Calculated properties

Crystal; Space group; System; Functional; Remark; E(0/-) - E_VBM [eV]; E_CBM - E(0/-) [eV]
Ca2NF; Fd-3m; S on F's site; r2SCAN with HSE06 band edges; further charges may be stable; 0.78; 2.21